DFT results

r²SCAN with HSE06 band edges predicts that O_As in MgGa2SiAs4 in No. 121 (at the allowed chemical potentials that minimize its formation energy) (remark: further charges may be stable) has a formation energy in the +1 charge state with the Fermi level at the valence band maximum of 1.78 eV, a formation energy in the -1 charge state with the Fermi level at the valence band maximum of 4.07 eV and a formation energy in the -2 charge state with the Fermi level at the valence band maximum of 5.93 eV. r²SCAN with HSE06 band edges gives Cr_Cu in chalcopyrite CuBS2 (at the allowed chemical potentials that minimize its formation energy) a formation energy in the +1 charge state with the Fermi level at the valence band maximum of 0.98 eV, a formation energy in the 0 charge state with the Fermi level at the valence band maximum of 2.23 eV and a formation energy in the -2 charge state with the Fermi level at the valence band maximum of 8.13 eV. r²SCAN with HSE06 band edges predicts that F on O's site in perovskite YGaO3 in Pnma (site 8d at 0.2 0.55 0.7, in the growth that favours it most) has a formation energy in the +1 charge state with the Fermi level at the valence band maximum of -2.81 eV and a formation energy in the -1 charge state with the Fermi level at the valence band maximum of 8.59 eV. r²SCAN+rVV10 with HSE06 band edges gives V_Al in AgMg2AlSe4 in No. 121 (at the allowed chemical potentials that minimize its formation energy) (remark: further charges may be stable) a formation energy in the -3 charge state with the Fermi level at the valence band maximum of 8.10 eV. r²SCAN+rVV10 with HSE06 band edges predicts that Mg vacancy in MgHgZn2Se4 in I-42m (in the growth that favours it most) (remark: further charges may be stable) has a formation energy in the +2 charge state with the Fermi level at the valence band maximum of 1.03 eV, a formation energy in the 0 charge state with the Fermi level at the valence band maximum of 1.62 eV, a formation energy in the -1 charge state with the Fermi level at the valence band maximum of 2.43 eV and a formation energy in the -2 charge state with the Fermi level at the valence band maximum of 3.27 eV. r²SCAN with HSE06 band edges gives V_Ag in CaAgP in No. 189 (at the allowed chemical potentials that minimize its formation energy) a formation energy in the 0 charge state with the Fermi level at the valence band maximum of 0.31 eV and a formation energy in the -1 charge state with the Fermi level at the valence band maximum of 0.34 eV. r²SCAN+rVV10 with HSE06 band edges gives interstitial Hg in MgHgSe2 in P3m1 (in the growth that favours it most) (remark: further charges may be stable) a formation energy in the +2 charge state with the Fermi level at the valence band maximum of -0.23 eV, a formation energy in the +1 charge state with the Fermi level at the valence band maximum of 0.75 eV and a formation energy in the 0 charge state with the Fermi level at the valence band maximum of 1.49 eV. r²SCAN with HSE06 band edges predicts that Co_Zn in Zn2MoO4(TeO3) in No. 4 (2a site, fractional coordinates 0.02, 0, 0.26, growth limit where the defect forms most readily) has a formation energy in the +3 charge state with the Fermi level at the valence band maximum of -1.73 eV, a formation energy in the +2 charge state with the Fermi level at the valence band maximum of -2.26 eV, a formation energy in the +1 charge state with the Fermi level at the valence band maximum of -1.64 eV and a formation energy in the -1 charge state with the Fermi level at the valence band maximum of 4.22 eV. r²SCAN with HSE06 band edges predicts that N_P in SrGe2P2 in No. 105 (at the allowed chemical potentials that minimize its formation energy) has a formation energy in the 0 charge state with the Fermi level at the valence band maximum of 1.80 eV. r²SCAN with HSE06 band edges gives S vacancy in AgZn3InS5 in P1 (site 1a at 0.39 0.02 0.99, in the growth that favours it most) (remark: further charges may be stable) a formation energy in the +2 charge state with the Fermi level at the valence band maximum of 0.27 eV, a formation energy in the +1 charge state with the Fermi level at the valence band maximum of 1.27 eV and a formation energy in the 0 charge state with the Fermi level at the valence band maximum of 1.86 eV. r²SCAN with HSE06 band edges predicts that interstitial Sc in cubic Sc2O3 in Ia-3 (in the growth that favours it most) has a formation energy in the +3 charge state with the Fermi level at the valence band maximum of -9.10 eV, a formation energy in the +2 charge state with the Fermi level at the valence band maximum of -5.30 eV, a formation energy in the 0 charge state with the Fermi level at the valence band maximum of 4.21 eV and a formation energy in the -1 charge state with the Fermi level at the valence band maximum of 9.43 eV. r²SCAN with HSE06 band edges predicts that Cl_O in schafarzikite-type MgSb2O4 (Wyckoff site 8h, x = 0.13, y = 0.4, z = 0, growth conditions giving the lowest defect formation energy) (remark: further charges may be stable) has a formation energy in the +1 charge state with the Fermi level at the valence band maximum of -0.93 eV and a formation energy in the -1 charge state with the Fermi level at the valence band maximum of 5.10 eV. r²SCAN with HSE06 band edges gives S on Se's site in RhPSe in P213 (in the growth that favours it most) a formation energy in the 0 charge state with the Fermi level at the valence band maximum of 0.23 eV. r²SCAN with HSE06 band edges gives Sn on Mg's site in MgSn(BO3)2 in R-3 (in the growth that favours it most) (remark: further charges may be stable) a formation energy in the +2 charge state with the Fermi level at the valence band maximum of -5.74 eV, a formation energy in the +1 charge state with the Fermi level at the valence band maximum of -1.67 eV and a formation energy in the 0 charge state with the Fermi level at the valence band maximum of 2.29 eV. r²SCAN with HSE06 band edges predicts that Al on Be's site in Be2Si2AsP3 in C2 (in the growth that favours it most) has a formation energy in the +1 charge state with the Fermi level at the valence band maximum of -0.51 eV and a formation energy in the 0 charge state with the Fermi level at the valence band maximum of 1.12 eV. r²SCAN with HSE06 band edges predicts that O vacancy in ZnAl10O16 in R3m (site 9b at 0.19 0.81 0.02, in the growth that favours it most) (remark: further charges may be stable) has a formation energy in the +2 charge state with the Fermi level at the valence band maximum of -4.07 eV, a formation energy in the +1 charge state with the Fermi level at the valence band maximum of -1.03 eV and a formation energy in the 0 charge state with the Fermi level at the valence band maximum of 2.38 eV. r²SCAN+rVV10 with HSE06 band edges predicts that Sb_i in SrMg2Sb2 in No. 164 (at the allowed chemical potentials that minimize its formation energy) (remark: further charges may be stable) has a formation energy in the +3 charge state with the Fermi level at the valence band maximum of 1.37 eV, a formation energy in the +2 charge state with the Fermi level at the valence band maximum of 1.60 eV, a formation energy in the +1 charge state with the Fermi level at the valence band maximum of 2.07 eV, a formation energy in the 0 charge state with the Fermi level at the valence band maximum of 2.94 eV, a formation energy in the -1 charge state with the Fermi level at the valence band maximum of 3.82 eV and a formation energy in the -2 charge state with the Fermi level at the valence band maximum of 5.62 eV. r²SCAN with HSE06 band edges gives Li_Mg in Mg3SeS2 in No. 71 (2a site, fractional coordinates 0, 0, 0, growth limit where the defect forms most readily) (remark: further charges may be stable) a formation energy in the +1 charge state with the Fermi level at the valence band maximum of 1.58 eV, a formation energy in the 0 charge state with the Fermi level at the valence band maximum of 0.92 eV and a formation energy in the -1 charge state with the Fermi level at the valence band maximum of 1.34 eV. r²SCAN with HSE06 band edges gives V_Cd in Cd2(SO4)(OH)2 in No. 15 (at the allowed chemical potentials that minimize its formation energy) a formation energy in the +2 charge state with the Fermi level at the valence band maximum of 2.86 eV, a formation energy in the +1 charge state with the Fermi level at the valence band maximum of 2.40 eV, a formation energy in the -1 charge state with the Fermi level at the valence band maximum of 5.33 eV and a formation energy in the -2 charge state with the Fermi level at the valence band maximum of 7.91 eV. r²SCAN with HSE06 band edges gives H_i in cubic spinel ZnIn2O4 (at the allowed chemical potentials that minimize its formation energy) a formation energy in the +1 charge state with the Fermi level at the valence band maximum of -1.63 eV and a formation energy in the 0 charge state with the Fermi level at the valence band maximum of 1.30 eV. r²SCAN+rVV10 with HSE06 band edges gives V_H in C9H8O4S in No. 2 (Wyckoff 2i, x = 0.37, y = 0.62, z = 0.95, at equilibrium with the decomposition phases) (remark: further charges may be stable) a formation energy in the -1 charge state with the Fermi level at the valence band maximum of 2.60 eV. r²SCAN+rVV10 with HSE06 band edges predicts that As_Te in Cs2Te2 in No. 55 (at the allowed chemical potentials that minimize its formation energy) has a formation energy in the +1 charge state with the Fermi level at the valence band maximum of 0.74 eV, a formation energy in the 0 charge state with the Fermi level at the valence band maximum of 0.84 eV and a formation energy in the -1 charge state with the Fermi level at the valence band maximum of 1.77 eV. r²SCAN with HSE06 band edges predicts that As_Al in Al5As3S3 in No. 25 (1a site, fractional coordinates 0, 0, 0, growth limit where the defect forms most readily) (remark: further charges may be stable) has a formation energy in the +2 charge state with the Fermi level at the valence band maximum of 0.06 eV, a formation energy in the +1 charge state with the Fermi level at the valence band maximum of 0.53 eV and a formation energy in the 0 charge state with the Fermi level at the valence band maximum of 1.57 eV. r²SCAN with HSE06 band edges gives interstitial H in inverse spinel Mg2SnO4 in Imma (in the growth that favours it most) (remark: further charges may be stable) a formation energy in the +1 charge state with the Fermi level at the valence band maximum of -1.96 eV and a formation energy in the -1 charge state with the Fermi level at the valence band maximum of 7.16 eV. r²SCAN with HSE06 band edges predicts that interstitial Hg in HgZnS2 in Pmn21 (in the growth that favours it most) (remark: further charges may be stable) has a formation energy in the +2 charge state with the Fermi level at the valence band maximum of -0.06 eV and a formation energy in the 0 charge state with the Fermi level at the valence band maximum of 2.57 eV. r²SCAN with HSE06 band edges gives Ta_i in Ag2Ta4O11 in No. 167 (chemical potentials set by the host's decomposition products) (remark: further charges may be stable) a formation energy in the +5 charge state with the Fermi level at the valence band maximum of -4.73 eV, a formation energy in the +2 charge state with the Fermi level at the valence band maximum of 4.26 eV and a formation energy in the +1 charge state with the Fermi level at the valence band maximum of 7.93 eV. r²SCAN+rVV10 with HSE06 band edges gives N_Te in BiTeI in No. 11 (chemical potentials set by the host's decomposition products) (remark: further charges may be stable) a formation energy in the 0 charge state with the Fermi level at the valence band maximum of 3.76 eV and a formation energy in the -1 charge state with the Fermi level at the valence band maximum of 3.83 eV. r²SCAN with HSE06 band edges predicts that V_Ge in TiGeO4 in No. 14 (at the allowed chemical potentials that minimize its formation energy) (remark: further charges may be stable) has a formation energy in the +2 charge state with the Fermi level at the valence band maximum of 5.90 eV, a formation energy in the +1 charge state with the Fermi level at the valence band maximum of 5.54 eV, a formation energy in the 0 charge state with the Fermi level at the valence band maximum of 6.53 eV, a formation energy in the -1 charge state with the Fermi level at the valence band maximum of 7.48 eV, a formation energy in the -2 charge state with the Fermi level at the valence band maximum of 8.83 eV and a formation energy in the -4 charge state with the Fermi level at the valence band maximum of 10.37 eV. r²SCAN with HSE06 band edges gives Mg_Cu in Ca3Cu2Zn2As4 in No. 164 (at the allowed chemical potentials that minimize its formation energy) a formation energy in the +1 charge state with the Fermi level at the valence band maximum of 1.44 eV and a formation energy in the 0 charge state with the Fermi level at the valence band maximum of 2.10 eV. r²SCAN with HSE06 band edges predicts that Mn on Sn's site in Ag2MgSnS4 in I-4 (in the growth that favours it most) (remark: further charges may be stable) has a formation energy in the -1 charge state with the Fermi level at the valence band maximum of 2.04 eV and a formation energy in the -2 charge state with the Fermi level at the valence band maximum of 3.73 eV. r²SCAN with HSE06 band edges gives V_Y in Y3ScO6 in No. 36 (8b site (0.2, 0.39, 0.05), under growth conditions most favorable to the defect) a formation energy in the +3 charge state with the Fermi level at the valence band maximum of 3.84 eV, a formation energy in the +2 charge state with the Fermi level at the valence band maximum of 3.47 eV, a formation energy in the +1 charge state with the Fermi level at the valence band maximum of 4.14 eV, a formation energy in the 0 charge state with the Fermi level at the valence band maximum of 5.15 eV, a formation energy in the -1 charge state with the Fermi level at the valence band maximum of 6.31 eV and a formation energy in the -2 charge state with the Fermi level at the valence band maximum of 8.41 eV. r²SCAN+rVV10 with HSE06 band edges gives H_i in MoTe2 in No. 187 (at the allowed chemical potentials that minimize its formation energy) a formation energy in the +1 charge state with the Fermi level at the valence band maximum of 0.49 eV, a formation energy in the 0 charge state with the Fermi level at the valence band maximum of 1.49 eV and a formation energy in the -1 charge state with the Fermi level at the valence band maximum of 2.76 eV.